First-principles data

ordered In0.125Ga0.875N (space group Cm), In 3d core level, reference: indium, in space group 139 by r²SCAN => core-level binding energy referenced to the VBM 442.91 eV, XPS binding energy shift -0.99 eV, initial-state CLS -2.21 eV, final-state contribution to the CLS 1.22 eV
double perovskite barium yttrium niobate, Y 3d core level, reference: yttrium, in space group 194 by r²SCAN => core-level binding energy referenced to the VBM 154.37 eV, XPS binding energy shift -1.43 eV, initial-state CLS -3.81 eV, final-state contribution to the CLS 2.38 eV